* Mg3B5C [Amm2, orthorhombic], ε_biax = -2.4% in the (010) plane: vdW-DF-cx density of states within about 0.2 eV of the Fermi level 0.144 states/eV per atom